DFT results

formula, symmetry, system, method, result
perovskite sodium uranate(V), -, -, r2SCAN meta-GGA, net magnetization 0.00 μB/atom
triclinic Ba(OH)Cl·4H2O, "P-1, no. 2", -, r2SCAN+rVV10, hole effective mass m_h* at 15° from [100] 5.1 m_0; m_h* at 12° from [1−1−1] 16 m_0; m_h* at 7° from [01−1] 24 m_0
orthorhombic TiCoGe, "Pnma, no. 62", "double counting: fixed, bands: pbesol, kelvin: 600", "PBEsol+DMFT at 600 K with a fixed double counting, paramagnetic", paramagnetic DMFT band gap 0.0 eV; effective mass enhancement from dynamical mean-field theory 1.40; γ_DMFT per f.u. 9.5 mJ/(mol K²); largest long-lived local moment along one axis in paramagnetic DMFT 0.20 μ_B; maximum root-mean-square z component of the instantaneous local moment in DMFT 1.62 μ_B
rhombohedral ordered Sc0.25In0.25Al0.5N, "R-3m, no. 166", ε_biax = -2.4% in the (0001) plane, B3LYP, theoretical E_g^dir 3.835 eV